Calculated properties

- ordered GaSb0.25As0.75 (space group P-43m, No. 215): r2SCAN+rVV10 shear modulus G 43 GPa, Young's modulus (Y) 107 GPa